Computed values

According to r2SCAN, Hf₆CN₅ (space group C2/m, no. 12) has a volume of the conventional unit cell (Z = 2) of 282.0 Å³. According to r2SCAN, NaLaOsN₄ (space group P2₁, no. 4) has a volume of the conventional unit cell of 269.6 Å³ and a number of formula units Z of 2.